formula  space group  method  result
Pd1 Pt2 Se4  Fd-3m  r2SCAN meta-GGA  mean Bader basin volume V_Bader of Pd 23.0 Å³; mean Bader basin volume V_Bader of Pt 18.0 Å³; mean Bader basin volume V_Bader of Se 22.0 Å³
BaZnCo2F8  P-1  HSE06 hybrid DFT  max abs(m) in Co atomic spheres 2.59 μB
Cl5 K1 Sn1 Sr1  C2/c  r2SCAN+rVV10  energy above hull (E_hull) 100 meV/atom; atomization energy per atom 3.66 eV/atom; calculated density 2.69 g cm⁻³; formation energy per atom including spin-orbit coupling -2.046 eV/atom
KCuHfS3  Cmcm  a fit to the RPA's screening (on r2SCAN's bands)  inverse screening length 1.29 Å⁻¹
Cl1 Cs1 O2  Cmcm  r2SCAN meta-GGA  hole mass along the a-axis 1.9 m_0; m*_h,b 2.5 m_0; hole effective mass along the c axis 3.8 m_0
C12H12CdN10O2  P2_1/c  r2SCAN+rVV10  N 2p PDOS per atom integrated over occupied states 3.4; N 2p-band center vs. VBM (occupied states) -3.57 eV; H 1s PDOS per atom integrated over occupied states 0.6; H 1s-band center vs. VBM (occupied states) -5.67 eV
Lu1 O6 Rh1 Sr3  R-3c  r2SCAN meta-GGA  principal EFG component V_zz at the Sr site 4.22 ×10²¹ V/m²; EFG asymmetry parameter η at the Sr site 0.11; modulus of the strontium nuclear quadrupole coupling e²Qq/h 31.1 MHz; highest Sr NQR frequency 5.18 MHz; principal EFG component V_zz at the Lu site -33.1 ×10²¹ V/m²; EFG asymmetry parameter η at the Lu site 0.00
Bi1 In1 S3  P2_1/m  derived from AMSET without the carriers' screening of phonons (r2SCAN's bands fitted to HSE06's, with spin-orbit coupling), and from the phonons' Boltzmann equation (r2SCAN+rVV10)  figure of merit zT at 600 K and optimal electron doping, with κ_l scaled from its 300 K value 0.18